Calculated properties

formula & space group & case & method & remark & result \\
\hline
orthorhombic MgZn₂O₃ & Imm2, orthorhombic & interstitial H atom & DD-RSH-CAM & further charges may be stable & (+/−) level relative to the valence band maximum 4.78 eV; (+/−) level's depth below the conduction band minimum 0.13 eV \\
TiW (111) [bcc (111)] deposited on hexagonal ZnS (0001)A [4H polytype] & - & - & r2SCAN+rVV10 & this method failed a lab check: work of separation & separation work 2.34 J/m² \\
triclinic Ba₂MoO₅ & P1, triclinic & - & r2SCAN meta-GGA & - & frequency of the highest polar LO mode 895 cm⁻¹ \\
tetragonal BaScSi & P4/nmm, tetragonal & - & r2SCAN meta-GGA & - & barium 5d density of states at the Fermi energy per eV per barium atom 0.53; scandium 3d density of states at the Fermi energy per eV per scandium atom 0.57; silicon 3p density of states at the Fermi energy per eV per silicon atom 0.058 \\
hexagonal NaTlO₂ & P6₃/mmc, hexagonal & neutral Na vacancy, 32-atom cell & HSEsol & - & calculated largest energy gap near the Fermi level 1.256 eV; calculated energy of the lowest unoccupied state relative to the highest occupied state 0.000 eV; M_tot per cell 1 μ_B; largest local spin magnetic moment μ_spin 0.096 μ_B \\
Eu2STe & Pmc21 & - & DFT (PBEsol) & - & lowest optical phonon frequency at Γ (imaginary shown as negative) 42.35 cm⁻¹ \\
chalcopyrite Ga2AsP & I-42d & (110) surface & r2SCAN+rVV10 & - & surface energy σ 0.95 J/m² \\
tetragonal SrYSe₂F & P4/nmm, tetragonal & - & r2SCAN meta-GGA & - & formation energy relative to the convex hull 93 meV atom⁻¹; E_coh 5.17 eV per atom; crystallographic density Dx 4.83 g/cc \\
Al_Si substitutional impurity at the CoSi₂(001)∥Si(001) interface, sevenfold-coordinated variant & - & 1.69×10¹⁴ per cm² & HSE06 hybrid DFT & another sort of site lies lower; the contact is strongly strained; an idealized interface; the same calculation in r2SCAN failed its lab check & E(impurity at interface) − E(impurity in bulk Si) -1.34 eV; segregation energy E_seg from the CoSi₂ interior -0.23 eV; relative solute energy in bulk CoSi₂ (solute in bulk Si taken as zero) -1.11 eV \\
rhombohedral CdPbF₆ & R-3, rhombohedral & +1.5% biaxial strain in the (0001) plane & HSE06 hybrid DFT & doubtful: it relaxed to a cell whose proportions differ from the given one's by over 8% & calculated band gap Eg 4.21 eV \\
trigonal AgScSe₂ & P-3m1, trigonal & (10-10) facet, terminated by Se over AgSc, from the bulk band edges & HSE06 hybrid DFT & - & surface IP 5.87 eV \\
TiTe3 & P21/m & - & r2SCAN+rVV10 & - & crystallographic density Dx 6.53 g/cc; energy relative to competing phases 42 meV atom⁻¹; E_coh 3.66 eV per atom; DOS at EF 0.34 per eV per atom \\